| Crystal | Space group | Theory | Cell volume [Å³] | Number of atoms in the cell | Volume per atom [Å³] |
|---|---|---|---|---|---|
| cubic aluminum nitride AlN | F-43m | LDA | 82.19 | 8 | 10.27 |